Q: What does r2SCAN give for orthorhombic Nb5 Rh6 Ti1 (space group Immm)?
A: The avg. Bader charge (Ti) is 1.51 e, the avg. Bader charge (Nb) is 1.06 e and the avg. Bader charge (Rh) is -1.13 e.

Q: What does r²SCAN+rVV10 give for CaPbInCl5 (space group C2/c)?
A: The avg. Bader charge (Ca) is 1.60 e, the avg. Bader charge (Pb) is 1.31 e, the avg. Bader charge (In) is 0.82 e and the avg. Bader charge (Cl) is -0.75 e.

Q: What does r2SCAN give for tetragonal Fe1 Hf1 Rh1 Sc1 (space group P4mm)?
A: The avg. Bader charge (Sc) is 1.50 e, the avg. Bader charge (Hf) is 1.42 e, the avg. Bader charge (Fe) is -1.34 e and the avg. Bader charge (Rh) is -1.59 e.

Task: estimate the r2SCAN result for orthorhombic Au2 In8 Pd3 (space group Cmmm).
Answer: avg. Bader charge (Pd) -0.73 e, avg. Bader charge (Au) -1.07 e and avg. Bader charge (In) 0.54 e

Task: estimate the r2SCAN result for orthorhombic Ag2 La1 (space group Imma).
Answer: avg. Bader charge (La) 1.45 e and avg. Bader charge (Ag) -0.73 e

Q: What does r²SCAN+rVV10 give for monoclinic Ba6 Se5 Te1 (space group C2/m)?
A: The avg. Bader charge (Ba) is 1.44 e, the avg. Bader charge (Te) is -1.39 e and the avg. Bader charge (Se) is -1.44 e.

Q: What does r2SCAN give for tetragonal Nb7 O9 Sr1 (space group P4/mmm)?
A: The avg. Bader charge (Sr) is 1.68 e, the avg. Bader charge (Nb) is 1.46 e and the avg. Bader charge (O) is -1.32 e.

Q: What does r2SCAN give for TiTaIrPt (space group I-4m2)?
A: The avg. Bader charge (Ti) is 1.41 e, the avg. Bader charge (Ta) is 1.26 e, the avg. Bader charge (Ir) is -1.34 e and the avg. Bader charge (Pt) is -1.33 e.

Q: What does r²SCAN+rVV10 give for triclinic Ga1 In1 Se2 Te2 Zn1 (space group P1)?
A: The avg. Bader charge (Zn) is 0.69 e, the avg. Bader charge (In) is 0.97 e, the avg. Bader charge (Ga) is 0.89 e, the avg. Bader charge (Te) is -0.51 e and the avg. Bader charge (Se) is -0.76 e.

Task: estimate the r2SCAN result for orthorhombic Cu1 Hf1 K1 S3 (space group Cmcm).
Answer: avg. Bader charge (K) 0.84 e, avg. Bader charge (Cu) 0.44 e, avg. Bader charge (Hf) 2.23 e and avg. Bader charge (S) -1.17 e

Q: What does r2SCAN give for tetragonal In1 Pt3 Sc4 (space group P4/mmm)?
A: The avg. Bader charge (Sc) is 1.63 e, the avg. Bader charge (Pt) is -1.91 e and the avg. Bader charge (In) is -0.78 e.

Task: estimate the r²SCAN+rVV10 result for monoclinic Pt1 Se1 Te2 Y4 (space group P2/m).
Answer: avg. Bader charge (Y) 1.74 e, avg. Bader charge (Pt) -2.53 e, avg. Bader charge (Te) -1.43 e and avg. Bader charge (Se) -1.57 e

Q: What does r2SCAN give for monoclinic Na2 S3 Ti1 (space group C2/m)?
A: The avg. Bader charge (Na) is 0.86 e, the avg. Bader charge (Ti) is 1.92 e and the avg. Bader charge (S) is -1.21 e.

Task: estimate the r2SCAN result for monoclinic K4 O5 Se2 V2 (space group C2/m).
Answer: avg. Bader charge (K) 0.85 e, avg. Bader charge (V) 2.05 e, avg. Bader charge (O) -1.09 e and avg. Bader charge (Se) -1.03 e

Q: What does r2SCAN give for cubic Cu3 Sn4 U3 (space group I-43d)?
A: The avg. Bader charge (U) is 1.39 e, the avg. Bader charge (Cu) is -0.69 e and the avg. Bader charge (Sn) is -0.53 e.

Q: What does r2SCAN give for monoclinic Co2 Fe1 (space group P2/m)?
A: The avg. Bader charge (Fe) is 0.16 e and the avg. Bader charge (Co) is -0.08 e.

Task: estimate the r2SCAN result for cubic Cd1 H1 Pd3 (space group Pm-3m).
Answer: avg. Bader charge (Pd) -0.15 e, avg. Bader charge (Cd) 0.56 e and avg. Bader charge (H) -0.10 e

Q: What does r²SCAN+rVV10 give for cubic Ag1 Cl6 Fr2 Sb1 (space group Fm-3m)?
A: The avg. Bader charge (Fr) is 0.89 e, the avg. Bader charge (Ag) is 0.65 e, the avg. Bader charge (Sb) is 1.66 e and the avg. Bader charge (Cl) is -0.68 e.

Q: What does r²SCAN+rVV10 give for Ca2LaInTe4 (space group P2/m)?
A: The avg. Bader charge (Ca) is 1.47 e, the avg. Bader charge (La) is 1.74 e, the avg. Bader charge (In) is 0.50 e and the avg. Bader charge (Te) is -1.30 e.

Q: What does r2SCAN give for tetragonal Au2 Pd5 V1 (space group I4/mmm)?
A: The avg. Bader charge (V) is 1.31 e, the avg. Bader charge (Pd) is -0.22 e and the avg. Bader charge (Au) is -0.12 e.

Q: What does r2SCAN give for orthorhombic B4 V1 Y1 (space group Pbam)?
A: The avg. Bader charge (Y) is 1.73 e, the avg. Bader charge (V) is 1.13 e and the avg. Bader charge (B) is -0.72 e.

Task: estimate the r²SCAN+rVV10 result for BaAg2InTe4 (space group I-42m).
Answer: avg. Bader charge (Ag) 0.19 e, avg. Bader charge (Ba) 1.43 e, avg. Bader charge (In) 0.80 e and avg. Bader charge (Te) -0.65 e

Q: What does r²SCAN+rVV10 give for orthorhombic Te4 Y2 Zn1 (space group Pnma)?
A: The avg. Bader charge (Y) is 1.88 e, the avg. Bader charge (Zn) is 0.60 e and the avg. Bader charge (Te) is -1.09 e.

Task: estimate the r2SCAN result for tetragonal Ba2 Ga1 Ge4 Mg3 (space group P-4m2).
Answer: avg. Bader charge (Ba) 1.22 e, avg. Bader charge (Mg) 1.50 e, avg. Bader charge (Ga) 0.00 e and avg. Bader charge (Ge) -1.74 e

Q: What does r2SCAN give for SrPd2P2 (space group P4/mmm)?
A: The avg. Bader charge (Sr) is 1.42 e, the avg. Bader charge (Pd) is -0.20 e and the avg. Bader charge (P) is -0.51 e.

Q: What does r²SCAN+rVV10 give for triclinic C30H16CuN6O2 (space group P-1)?
A: The avg. Bader charge (Cu) is 1.12 e, the avg. Bader charge (C) is 0.25 e, the avg. Bader charge (O) is -1.18 e, the avg. Bader charge (N) is -1.28 e and the avg. Bader charge (H) is 0.10 e.

Task: estimate the r²SCAN+rVV10 result for orthorhombic Mn1 Rb1 Se3 U1 (space group Cmcm).
Answer: avg. Bader charge (Rb) 0.82 e, avg. Bader charge (Mn) 0.94 e, avg. Bader charge (U) 1.84 e and avg. Bader charge (Se) -1.20 e

Task: estimate the r2SCAN result for L12 Pd3Pt (space group Pm-3m).
Answer: avg. Bader charge (Pd) 0.08 e and avg. Bader charge (Pt) -0.23 e

Task: estimate the r²SCAN+rVV10 result for C15H9I2N (space group P-1).
Answer: avg. Bader charge (C) 0.03 e, avg. Bader charge (H) 0.06 e, avg. Bader charge (N) -1.31 e and avg. Bader charge (I) 0.15 e

Q: What does r²SCAN+U give for MgCr2O6 (space group Amm2)?
A: The avg. Bader charge (Mg) is 1.78 e, the avg. Bader charge (Cr) is 2.14 e and the avg. Bader charge (O) is -1.01 e.

Q: What does r²SCAN+rVV10 give for TlYIn2Cl6 (space group P21/c)?
A: The avg. Bader charge (Tl) is 0.76 e, the avg. Bader charge (Y) is 2.17 e, the avg. Bader charge (In) is 0.81 e and the avg. Bader charge (Cl) is -0.76 e.

Q: What does r²SCAN+U give for monoclinic Cs2 Np1 O6 Sr2 (space group C2/m)?
A: The avg. Bader charge (Cs) is 0.83 e, the avg. Bader charge (Sr) is 1.59 e, the avg. Bader charge (Np) is 2.75 e and the avg. Bader charge (O) is -1.27 e.